Computed values

| crystal | symmetry | theory | result |
|---|---|---|---|
| BaCrWO6 | #5 | r2SCAN+U | O 2p PDOS per atom integrated over occupied states 4.9; occupied O 2p band center relative to the valence band maximum -2.96 eV |
| SnN2Se2 | #12 | r2SCAN+rVV10 | Se 4p PDOS per atom integrated over occupied states 4.4; occupied Se 4p band center relative to the valence band maximum -1.80 eV |
| Zr5Pt | #8 | DFT-r2SCAN | Zr 4d PDOS per atom integrated over occupied states 3.1; normalized first moment of the occupied Zr 4d projected density of states about E_F -1.49 eV; Pt 5d PDOS per atom integrated over occupied states 8.8; normalized first moment of the occupied Pt 5d projected density of states about E_F -4.15 eV |
| MgInGaSe4 | #82 | r2SCAN+rVV10 | In 5s PDOS per atom integrated over occupied states 1.0; occupied In 5s band center relative to the valence band maximum -5.58 eV; In 5p PDOS per atom integrated over occupied states 1.6; Ga 4s PDOS per atom integrated over occupied states 1.0; occupied Ga 4s band center relative to the valence band maximum -6.75 eV; Ga 4p PDOS per atom integrated over occupied states 1.8 |
| erbium oxysulfide (Er2O2S) | #164 | DFT-r2SCAN | Er 5d PDOS per atom integrated over occupied states 1.4; occupied Er 5d band center relative to the valence band maximum -3.14 eV; O 2p PDOS per atom integrated over occupied states 4.9; occupied O 2p band center relative to the valence band maximum -2.83 eV; S 3p PDOS per atom integrated over occupied states 4.8; occupied S 3p band center relative to the valence band maximum -1.63 eV |
| Zr6CuSn2 | #189 | DFT-r2SCAN | Zr 4d PDOS per atom integrated over occupied states 3.1; normalized first moment of the occupied Zr 4d projected density of states about E_F -1.33 eV; Cu 3d PDOS per atom integrated over occupied states 9.5; normalized first moment of the occupied Cu 3d projected density of states about E_F -3.75 eV; Sn 5s PDOS per atom integrated over occupied states 1.3; normalized first moment of the occupied Sn 5s projected density of states about E_F -7.72 eV |
| C8H9NS | P21/c | r2SCAN+rVV10 | S 3p PDOS per atom integrated over occupied states 4.4; occupied S 3p band center relative to the valence band maximum -1.30 eV |
| BaCaIn2Sn2 | #164 | DFT-r2SCAN | Ba 5p PDOS per atom integrated over occupied states 5.9; normalized first moment of the occupied Ba 5p projected density of states about E_F -14.07 eV; In 5s PDOS per atom integrated over occupied states 1.3; normalized first moment of the occupied In 5s projected density of states about E_F -5.74 eV; In 5p PDOS per atom integrated over occupied states 2.4; normalized first moment of the occupied In 5p projected density of states about E_F -2.68 eV |